First-principles data

Zr2SnSSe5 (P3m1, trigonal) was studied in rev-vdW-DF2, where its V/N equals 25.1 Å^3/atom.